Simulation summary

Cu2LiSbSe4 (No. 121), substitutional magnesium impurity at the antimony site, 1 out of 4 | BEEF-vdW (remark: doubtful: it includes the strain energy of another functional's geometry) | substitution energy E_sub -0.9 eV
Fe3Pt2Ni3 (P4mm), Cu substituting for Fe (next to 6 Fe, 2 Ni and 4 Pt), 1 in 12 | DFT-r2SCAN | substitution energy E_sub 0.4 eV